Computed values

monoclinic CrF4 (#15), (100) surface, F termination above F and CrF
functional: r²SCAN+U+rVV10
outward relaxation of surface F atoms relative to the slab center: -0.01 angstrom

tetragonal Ti2InSi (#123)
functional: r2SCAN meta-GGA
Debye temperature derived from elastic moduli: 385.5 K

Ag2ZnSnS4 (I-42m), interstitial H, in the growth that favours it most
functional: r²SCAN with HSE06 band edges
midgap formation energy: 1.07 eV

orthorhombic CoNiP2 (#26)
functional: r2SCAN meta-GGA
volume dependence of the magnetic moment, ∂ln m/∂ln V: 2.78
bulk modulus of elasticity: 166 GPa

rhombohedral Pr4Si3S12 (#161), temperature: 300 K
functional: r2SCAN meta-GGA
50% quantile of the κL-weighted phonon frequency distribution for a 100 nm grain size: 42 1/cm
90% quantile of the κL-weighted phonon frequency distribution for a 100 nm grain size: 136 1/cm

orthorhombic La2RuAu (#38)
functional: r2SCAN meta-GGA
density of states at the Fermi level with spin-orbit coupling: 0.51 per eV per atom

triclinic RbKFe2Br8 (#2)
functional: r²SCAN+U+rVV10
magnetization M: 0.00 Bohr magnetons per atom

monoclinic Mo2Al8Si (#12)
functional: r2SCAN meta-GGA
Mo 4d PDOS at EF (states/eV/Mo atom): 0.87
Al 3p PDOS at EF (states/eV/Al atom): 0.18
Si 3p PDOS at EF (states/eV/Si atom): 0.086